Simulation summary

[GGA-PBEsol] rhombohedral CeGa intermetallic in #166: calculated electronic band gap = 0.00 eV